BiSn2Au in C2/m, monoclinic by r2SCAN => unit-cell volume (Z = 2) 214.5 Å³, volume per atom 26.81 Å³
VNbLaO6 in C2, monoclinic by r²SCAN+U => cell volume V (18 atoms) 240.8 Å³
W3V2TiN6 in Imm2, orthorhombic by r2SCAN => conventional cell volume (24 atoms) 229.4 Å³
InCd2AuSe4 in I-42m, tetragonal by PET-OMAD-S+D3(BJ) (machine-learned potential) => cell volume 428.1 Å³, number of formula units Z 2
Co2Ni2CuRu2 in Pm by r2SCAN => unit cell volume (14 atoms) 166.5 Å³
GaInK2Te4 in I-4, tetragonal by SevenNet-0 (machine-learned potential) => cell volume V 636.6 Å³, number of formula units Z 2, volume per atom 39.79 Å³
GaMnAu2 in P4/mmm, tetragonal by r2SCAN => unit cell volume 67.28 Å³, number of atoms in the cell 4
CdCu2I4 in P-42m, tetragonal by r2SCAN => cell volume 233.9 Å³, number of formula units Z 1, volume per atom 33.41 Å³
Cu2Tl2SiTe4 in Ibam, orthorhombic by r²SCAN+rVV10 => unit cell volume 996.8 Å³, number of atoms in the cell 36
W4S7Se in Pm, monoclinic by LDA => unit-cell volume 207.1 Å³, number of atoms in the cell 12
In2Al4P3As3 in Cm, monoclinic by r2SCAN => unit-cell volume (24 atoms) 559.0 Å³
K3AuO in Pm-3m by MACE-MPA-0+D3(BJ) (machine-learned potential) => unit cell volume (5 atoms) 138.0 Å³
scheelite-type yttrium orthovanadate in I41/a, tetragonal by PBEsol => cell volume V 278.9 Å³, number of atoms in the cell 24
TaVO5 in P21/m by SevenNet-l3i5 (machine-learned potential) => cell volume V (14 atoms) 187.2 Å³
TaTe2 in R3m by r²SCAN+rVV10 => unit cell volume (hexagonal axes, 9 atoms) 248.2 Å³
Ca4S3 in R-3m by r²SCAN+rVV10 => conventional cell volume (hexagonal axes, 21 atoms) 540.8 Å³, volume per atom 25.75 Å³
Nb2V in I4/mmm, tetragonal by HISS => cell volume 97.93 Å³, number of formula units Z 2
Zn3Se2Te in P63mc by PBEsol => cell volume (Z = 2) 290.7 Å³
CsKLi2Sn2S4 in Cm by PBE0 => volume of the unit cell 584.5 Å³, number of atoms in the cell 20
Li2N2S3O3 in C2, monoclinic by r2SCAN => cell volume (20 atoms) 290.9 Å³
Ta3B in Pmmn, orthorhombic by r2SCAN => unit cell volume 234.7 Å³, number of formula units Z 4
HfMgN2 in I41/amd, tetragonal by PET-MAD-S 1.6 (machine-learned potential) => cell volume V (16 atoms) 178.1 Å³
NbMo3S8 in Pmm2 by PBE+D3(BJ) => volume of the unit cell (Z = 1) 210.0 Å³
InNaSi2O6 clinopyroxene by HSE06 => unit cell volume 469.2 Å³, number of atoms in the cell 40, volume per atom 11.73 Å³